Computed values

compound; space group; case; method; remark; result
amorphous Al0.7Ta0.3O1.31N0.33 on GaN; -; -; r2SCAN with hybrid band edges; a learned potential made the glass; valence band offset (barrier for holes) 0.436 eV
Ti4Mn3LaO12; Im-3; -; r2SCAN+U; -; "imaginary part of the interband dielectric function at 3 eV 1.8; imaginary part of the interband dielectric function at 5 eV 5.9"
Ir7Sc4Ge6; Im-3m; -; r2SCAN; -; incompressibility 193 GPa
cubic Cr(110)/tetragonal AlInAs2(100) [zincblende (110)] Schottky contact; -; -; r2SCAN+rVV10 with HSE06 band edges; this method failed a lab check: a barrier's change between two metals on one substrate; "electron barrier height 0.173 eV; hole barrier height 1.23 eV"
GaNb2N; P6_3/mmc; -; r2SCAN; -; mean interband ε″ (800–2500 nm) 27
LiSrP; P63/mmc; (0001) surface, ending in half a plane of Sr over LiP; r2SCAN; The ionisation energy lies outside the usual range, so it may be wrong; "offset of the empty surface band minimum below the bulk CBM 1.26 eV; isotropic surface stress f (tensile positive) -0.3 N/m"
tialite (TiAl2O5); -; Cl_O, crystallographic site 8f, atomic coordinates (0, 0.04, 0.62); r2SCAN with HSE06 band edges; -; "no-phonon line energy for hole trapping by the defect in charge state 0 3.86 eV; Franck-Condon shift dFC for capture of a hole by a center of charge 0 0.58 eV; average vibrational quantum for hole capture by a center of charge 0 104 meV; classical energy barrier for hole capture by multiphonon emission at charge 0 4.67 eV; emission peak energy for radiative hole capture in charge state 0 3.28 eV; full width at half maximum of the emission band at 300 K for hole capture at charge 0 0.59 eV"
orthorhombic ZrSi2(001)/rhombohedral LiNbO3(11-20) stack; -; -; r2SCAN+rVV10; this method failed a lab check: work of separation; interface separation energy 1.47 J/m²
Pt2AgS4; Fd-3m; -; r2SCAN; -; "mean net atomic charge of Ag from Bader analysis 0.43 e; mean net atomic charge of Pt from Bader analysis 0.50 e; mean net atomic charge of S from Bader analysis -0.36 e"
NaInSeTe; R3m; -; PBEsol; -; lowest optical phonon frequency at Γ (imaginary shown as negative) 30.65 cm^-1
SnMn2Na2S6; C2/m; -; r2SCAN; -; "DOS effective mass md* of the conduction band 7.9 mₑ; effective density of states in the conduction band at 300 K 5.5e+20 cm⁻³; energy of the next same-spin conduction band above the lowest conduction band 0.00 eV; valence-band hole effective mass 3.9 mₑ; hole density-of-states effective mass 8.6 mₑ; valence-band effective DOS at 300 K 6.4e+20 cm⁻³"
SrB12H12; P31c; at 300 K; r2SCAN; -; constant-volume volumetric heat capacity ρc_v 1.50 MJ/(m³ K)